Simulation summary

La$_2$MgO$_4$ [Cmce, no. 64]; r2SCAN; a-axis hole mass m$_h$,a 1.2 m0; m$_h$* along b 4.8 m0; hole effective mass along [001] 10 m0
La$_5$O$_{12}$Tc$_2$ [C2/m, no. 12]; r2SCAN; hole mass 2° off the a-axis 9.5 m0; m$_h$* along b 41 m0
lithium yttrium iodide (Li$_3$YI$_6$) [C2, no. 5]; r2SCAN+rVV10; hole effective mass at 3° from [101] 1.2 m0; hole effective mass at 3° from [10$\bar{1}$] 1.5 m0; m$_h$* along b 1.8 m0
C$_{12}$H$_{12}$Br$_2$N$_4$O$_3$ [P2$_1$, no. 4]; r2SCAN+rVV10; m$_h$* along b 8.4 m0; a-axis hole mass m$_h$,a 23 m0
AlSe$_3$Y [Pm, no. 6]; r2SCAN+rVV10; m$_h$* along b 0.25 m0; hole effective mass at 2° from the c axis 9.7 m0
Ce$_3$N$_8$NpSr$_4$ [R$\bar{3}$m, no. 166]; r2SCAN; m$_h$ (∥ ab) 12 m0; hole effective mass along [001] 6.2 m0
IrNa$_6$O$_6$ [R$\bar{3}$, no. 148]; r2SCAN; m$_h$ (∥ ab) 6.5 m0; hole effective mass along [001] 9.0 m0
Ba$_4$PbSe$_5$ [I4, no. 79]; r2SCAN+rVV10; m$_h$ (∥ ab) 5.3 m0; hole effective mass along [001] 0.77 m0
FRaSe [C2/m, no. 12]; r2SCAN+rVV10; m$_h$* along b 0.80 m0; effective mass of holes at 7° to the bc-plane normal 14 m0
Bi$_2$KMg$_2$Rb [P4mm, no. 99]; r2SCAN+rVV10; m$_h$ (∥ ab) 0.36 m0; hole effective mass along [001] 14 m0
F$_6$MgPt [R$\bar{3}$, no. 148]; r2SCAN; m$_h$ (∥ ab) 6.3 m0; hole effective mass along [001] 4.0 m0
CaCuGe2O6 [C2/c]; r2SCAN; hole mass 10° off the a-axis 3.1 m0; hole effective mass at 10° from the normal to the ab plane 11 m0; m$_h$* along b 16 m0
Cd$_2$Cl$_8$Cs$_3$K [P$\bar{3}$m1, no. 164]; r2SCAN+rVV10; m$_h$ (∥ ab) 2.8 m0; hole effective mass along [001] 13 m0
C$_{10}$H$_4$Cl$_2$N$_4$S$_4$ [P2$_1$/c, no. 14]; r2SCAN+rVV10; m$_h$* along b 1.7 m0; hole mass 5° off the a-axis 6.6 m0; hole effective mass at 5° from the normal to the ab plane 16 m0
C$_{10}$H$_8$ClN [Pca2$_1$, no. 29]; r2SCAN+rVV10; hole effective mass along [001] 3.0 m0; m$_h$* along b 11 m0; a-axis hole mass m$_h$,a 46 m0
LaAlGeO5 [C2/c]; r2SCAN; hole effective mass at 18° from the normal to the ab plane 2.0 m0; hole mass 18° off the a-axis 7.0 m0; m$_h$* along b 7.7 m0
B$_3$Cl$_6$H$_6$N$_3$ [Pnma, no. 62]; r2SCAN+rVV10; hole effective mass along [001] 4.8 m0; m$_h$* along b 5.8 m0; a-axis hole mass m$_h$,a 44 m0
CsRb2HgH5 [I4/mcm]; r2SCAN; m$_h$ (∥ ab) 1.7 m0; hole effective mass along [001] 0.67 m0
CeNa$_2$Rb$_2$S$_4$ [C2/m, no. 12]; r2SCAN+rVV10; m$_h$* along b 2.6 m0; hole mass 2° off the a-axis 3.4 m0; hole effective mass at 2° from the normal to the ab plane 36 m0
Ag2HgOCl2 [Cmc21]; r2SCAN; a-axis hole mass m$_h$,a 1.5 m0; hole effective mass along [001] 2.6 m0; m$_h$* along b 3.3 m0
Sc2CF2 [R-3m]; r2SCAN+rVV10; m$_h$ (∥ ab) 1.4 m0
AgKTe [P6$_3$/mmc, no. 194]; r2SCAN+rVV10; m$_h$ (∥ ab) 0.25 m0; hole effective mass along [001] 3.0 m0
F$_2$O$_2$Rb$_3$ [Immm, no. 71]; r2SCAN; m$_h$* along b 2.9 m0
Cl$_4$In [C2/m, no. 12]; r2SCAN+rVV10; hole effective mass at 2° from [10$\bar{1}$] 6.1 m0; hole effective mass at 16° from [101] 50 m0
strontium metavanadate (SrV$_2$O$_6$) [C222, no. 21]; r2SCAN; a-axis hole mass m$_h$,a 3.8 m0; hole effective mass along [001] 11 m0; m$_h$* along b 12 m0
K2LiInMo3O12 [P21]; r2SCAN; m$_h$* along b 14 m0; hole mass 2° off the a-axis 20 m0
C$_6$H$_{12}$F$_6$N$_2$OSi [P2$_1$, no. 4]; r2SCAN+rVV10; hole effective mass at 3° from the c axis 5.8 m0; m$_h$* along b 20 m0; effective mass of holes at 3° to the bc-plane normal 45 m0
La$_3$O$_3$S [R$\bar{3}$, no. 148]; r2SCAN; m$_h$ (∥ ab) 4.5 m0; hole effective mass along [001] 3.4 m0
Ga$_2$GeSe [I$\bar{4}$2d, no. 122]; r2SCAN; m$_h$ (∥ ab) 0.49 m0; hole effective mass along [001] 0.58 m0
KZrSe2F [P21/m]; r2SCAN+rVV10; m$_h$* along b 0.17 m0; hole effective mass at 2° from the c axis 3.4 m0; effective mass of holes at 2° to the bc-plane normal 39 m0
GeRb$_3$Se$_3$ [C2/m, no. 12]; r2SCAN+rVV10; hole effective mass at 2° from the normal to the ab plane 0.86 m0; m$_h$* along b 1.4 m0; hole mass 2° off the a-axis 4.2 m0
Cu$_3$F$_8$Rb$_2$ [C2/m, no. 12]; r2SCAN; hole effective mass along [001] 5.8 m0